Simulation summary

Crystal & Symmetry & Functional & Centre of gravity of the occupied Se 4p states with respect to the Fermi energy [eV] \\
\hline
Na3CeRh2Se6 & C2/m & r2SCAN & -3.56 \\